Within r2SCAN+rVV10, magnesium indium gallium telluride (MgInGaTe4) [I-4] is found to have a per-axis rms displacement of Mg atoms from equilibrium at 0 K of 0.063 Å, a per-axis rms displacement of In atoms from equilibrium at 0 K of 0.044 Å, a per-axis rms displacement of Ga atoms from equilibrium at 0 K of 0.047 Å and a per-axis rms displacement of Te atoms from equilibrium at 0 K of 0.043 Å.
Within r²SCAN, the (101) surface plane of zirconium iridium silicide (ZrIrSi) [Pnma] is found to have a r2SCAN-calculated hydrogen adsorption energy ΔE_H of -0.949 eV.
Within HSE, N replacing O in K2NiF4-type calcium orthogermanate (Wyckoff position 4c at (0, 0.5, 0)) is found to have an ε(+3/+2) − Ev of 0.47 eV, an Ec − ε(+3/+2) of 4.62 eV, an ε(+2/+1) − Ev of 1.46 eV, an Ec − ε(+2/+1) of 3.63 eV, an ε(+1/0) − Ev of 1.60 eV and a donor ionization energy (+1/0) of 3.48 eV.
La replacing Ca in β-dicalcium silicate [P2_1/c] (4e (0.02, 0.0, 0.3)) was studied in r2SCAN with HSE06 band edges (remark: further charges may be stable), where its unpaired electron count at charge +1 equals 0.00 and its unpaired electron count at charge 0 equals 1.
the interface of Cd0.9375Zn0.0625Se with Mg0.9375Cd0.0625Se (substrate: Zn0.125Cd0.875Se(001)) was studied in HSE06 + spin-orbit coupling, where its CBM of Mg0.9375Cd0.0625Se relative to Cd0.9375Zn0.0625Se equals 1.12 eV, its VBM of Cd0.9375Zn0.0625Se relative to Mg0.9375Cd0.0625Se equals 0.689 eV, its calculated energy gap of Cd0.9375Zn0.0625Se equals 1.41 eV and its calculated energy gap of Mg0.9375Cd0.0625Se equals 3.22 eV.
Within derived from AMSET without the carriers' screening of phonons (r2SCAN's bands fitted to HSE06's, with spin-orbit coupling), and from the phonons' Boltzmann equation (r2SCAN), strontium gallium oxide (Sr3Ga4O9) [P-1] is found to have a dimensionless figure of merit at 900 K, optimised over electron concentration, with the phonon thermal conductivity scaled from 300 K of 0.1701.
Within r2SCAN+rVV10, sodium plutonium bromide (NaPuBr4) [C2/m] is found to have an energy above the convex hull of 44 meV atom⁻¹, an atomisation energy per atom of 3.64 eV per atom, a density of 4.94 g/cm^3 and a formation energy per atom including spin-orbit coupling of -1.826 eV per atom.
a Ti5Si4(001)/TeO2(101) stack was studied in r2SCAN+rVV10, where its closest atomic contact across the interface equals 1.65 Å and its interface dipole potential step ΔV equals -0.91 eV.
Within r2SCAN+rVV10 with HSE06 band edges, Cmcm TiSi2(010) on I-4 BAsO4(100), fit 2 (remark: this method failed a lab check: a barrier's change between two metals on one substrate) is found to have an n-type barrier height of 2.21 eV and a p-type barrier height of 4.54 eV.
Within r²SCAN, intermetallic SrCa4Ga2 [P2_1/m] is found to have an E_f of -0.29 eV per atom.
Within r2SCAN+rVV10, C6H5FN2O4 [Pc] is found to have a mean net atomic charge of C from Bader analysis of 1.10 e, a mean net atomic charge of H from Bader analysis of 0.33 e, a mean net atomic charge of O from Bader analysis of -1.23 e, a mean net atomic charge of N from Bader analysis of -1.32 e and a mean net atomic charge of F from Bader analysis of -0.67 e.
Within r2SCAN+rVV10, GeSiTe3 [R-3] is found to have a bulk modulus of 18 GPa.
Within r²SCAN, Ca3BCNCl2 [Pnma] is found to have an average Ca vibrational frequency ωav of 196 cm-1, an average B vibrational frequency ωav of 727 cm-1, an average C vibrational frequency ωav of 544 cm-1, an average N vibrational frequency ωav of 499 cm-1 and an average Cl vibrational frequency ωav of 161 cm-1.
La2Ag3Al5 [Ibam] was studied in r²SCAN, where its mean net atomic charge of La from Bader analysis equals 1.47 e, its mean net atomic charge of Ag from Bader analysis equals -1.82 e and its mean net atomic charge of Al from Bader analysis equals 0.51 e.
tantalum chromium boride (Ta2CrB2) [P4/mbm] was studied in r2SCAN + spin-orbit coupling (remark: The undoped crystal's own electrons and holes change the coefficient by 10 μV/K or more up to 10²¹ per cm³ at 300 K, up to 10²¹ at 600 K and up to 10²¹ at 900 K, and the second set's often at heavier doping and lower temperature too. Those values hang on the overlap, and on giving electrons and holes the same relaxation time. r2SCAN can close a real gap), where its intrinsic carrier density at room temperature equals 1.1e+21 per cm³, its intrinsic carrier density at 600 K equals 1.2e+21 per cm³ and its intrinsic carrier density at 900 K equals 1.5e+21 per cm³.
Within r2SCAN+rVV10, TbScSb [P4/nmm] is found to have a mean Bader basin volume V_Bader of Tb of 21.9 Å³, a mean Bader basin volume V_Bader of Sc of 15.5 Å³ and a mean Bader basin volume V_Bader of Sb of 38.9 Å³.